rev-vdW-DF2 gives ordered Ba0.8Sr0.2Te (space group R-3m, no. 166) (under uniaxial strain of +2.4% in the [0001] direction) a strain energy of 2.719 meV/atom and a uniaxial stress (tension positive) of 0.882 GPa.
PET-OMAD-S (machine-learned potential) predicts that NaAgZnSnS4 (space group I-4, no. 82) (+3% biaxial strain parallel to (100)) has a strain energy of 4.985 meV/atom and a mean in-plane stress (negative in compression) of 1.114 GPa.
DFT (LDA) gives hexagonal diamond elemental silicon (-3% biaxial strain parallel to (10-10)) a strain energy of 24.44 meV/atom and a mean in-plane stress (negative in compression) of -6.737 GPa.
rVV10 gives AcHgO6I (space group P312, no. 149) (+3% biaxial strain parallel to (10-10)) a strain energy of 9.066 meV/atom and a mean in-plane stress (negative in compression) of 3.033 GPa.
DFT-r2SCAN gives ordered Cd0.4Hg0.6S0.2Te0.8 (space group Cm, no. 8) (under uniaxial strain of -2.4% in the [010] direction) a strain energy of 2.467 meV/atom and a uniaxial stress (tension positive) of -0.989 GPa.
PET-OMat-S (machine-learned potential) predicts that MnB4 (manganese tetraboride) (space group Pnnm, no. 58) (+3% biaxial strain parallel to (100)) has a strain energy of 24.62 meV/atom and a mean in-plane stress (negative in compression) of 17.48 GPa.
PET-OMat-S (machine-learned potential) predicts that Pu2C3-type diyttrium tricarbide (under uniaxial strain of -1% in the [110] direction) has a strain energy of -0.975 meV/atom and a uniaxial stress (tension positive) of -1.274 GPa.
DFT-PBEsol predicts that ordered Ta0.5Nb0.5N (space group Imm2, no. 44) (-1% biaxial strain parallel to (001)) has a strain energy of 5.952 meV/atom and a mean in-plane stress (negative in compression) of -8.834 GPa.
PET-MAD-S 1.6+D3(BJ) (machine-learned potential) predicts that ScAl4N5 (space group I-4m2) (-2.25% uniaxial strain along [100]) has a strain energy of 5.489 meV/atom and a uniaxial stress (tension positive) of -7.198 GPa.
PET-MAD-S 1.6 (machine-learned potential) gives rhombohedral perovskite LaCuO3 (under uniaxial strain of -1% in the [11-20] direction) a strain energy of 0.571 meV/atom and a uniaxial stress (tension positive) of -1.563 GPa.
DFT-r2SCAN predicts that KPF6 (space group R-3) (+1.8% shear strain between [0001] and [11-20]) has a strain energy of 0.118 meV/atom and a shear stress σs of 0.148 GPa.
HSEsol predicts that SbTe5 (space group P2/m, no. 10) ((001)-plane biaxial strain: +3%, cell clamped out of plane) has a strain energy of 15.76 meV/atom and a mean in-plane stress (negative in compression) of 2.463 GPa.